Formula	Space group	Method	Remark	Result
CdI2-type HfS₂	-	rev-vdW-DF2	-	unit cell volume (Z = 1) 65.84 Å³
orthorhombic Sn₃Ge₅	Pmn2₁, #31	r2SCAN	-	unit cell volume 434.7 Å³; number of formula units Z 2; volume per atom 27.17 Å³
Cu2CdSiSe3Te	Cm	r2SCAN	-	unit cell volume (16 atoms) 379.7 Å³; volume per atom 23.73 Å³
cubic AgCl	F4̄3m, #216	PET-OMat-S (machine-learned potential)	-	unit cell volume 221.6 Å³; number of atoms in the cell 8
orthorhombic InGa₄N₂As₃	Imm2, #44	r2SCAN	-	unit cell volume (Z = 2) 368.2 Å³
orthorhombic Cr₃VCN	Imm2, #44	r2SCAN	-	unit cell volume 118.3 Å³; number of formula units Z 2
orthorhombic Ta₄ReWMnFe	Pmm2, #25	HSE06	doubtful	unit cell volume 376.1 Å³; number of atoms in the cell 24; volume per atom 15.67 Å³
hexagonal PtSi	P6₃/mmc, #194	LDA	-	unit cell volume 62.08 Å³; number of atoms in the cell 4; volume per atom 15.52 Å³
orthorhombic PuSBr	Pmmn, #59	r²SCAN+rVV10	-	unit cell volume (6 atoms) 180.3 Å³; volume per atom 30.05 Å³
monoclinic K₃Ce₂PuSe₆	C2/m, #12	r²SCAN+rVV10	-	unit cell volume 738.0 Å³; number of formula units Z 2
triclinic Ce₃Y₄O₁₂	P1, #1	r2SCAN	-	unit cell volume (Z = 1) 274.4 Å³
cubic Al₄Sb₃P	P4̄3m, #215	optB88-vdW	-	unit cell volume 220.6 Å³; number of formula units Z 1
rhombohedral CoWCl₅	R3m, #160	r²SCAN+U	-	unit cell volume (hexagonal axes) 1249 Å³; number of atoms in the cell 42; volume per atom 29.74 Å³
tetragonal Ti₄HfRu	P4/mmm, #123	PBEsol	-	unit cell volume 99.48 Å³; number of formula units Z 1
trigonal Ti₂Sn₃C₅	P3m1, #156	PBEsol	-	unit cell volume (10 atoms) 144.6 Å³
kesterite-type Cu₂CdSnS₄	-	PBEsol	-	unit cell volume (Z = 2) 331.0 Å³
In2Al3P2As3	C2	r2SCAN	-	unit cell volume 476.7 Å³; number of formula units Z 2
C4H12CuN2O4	P21/c	SevenNet-0+D3(BJ) (machine-learned potential)	-	unit cell volume 389.2 Å³; number of formula units Z 2; volume per atom 8.460 Å³
LuRu	Pm-3m	r2SCAN	-	unit cell volume 36.58 Å³; number of atoms in the cell 2
trigonal Te	P3221	PBEsol+D3	-	unit cell volume 93.41 Å³; number of atoms in the cell 3
SmCdGa	P-62m	r2SCAN	-	unit cell volume 206.0 Å³; number of formula units Z 3
monoclinic CaV₂O₆	C2/m, #12	PBE	it relaxed far from the starting structure	unit cell volume 282.2 Å³; number of atoms in the cell 18
α-Sc	-	PET-MAD-S 1.6 (machine-learned potential)	-	unit cell volume (2 atoms) 50.46 Å³
Cs2SiS3	C2/m	PBEsol	-	unit cell volume (Z = 4) 777.6 Å³; volume per atom 32.40 Å³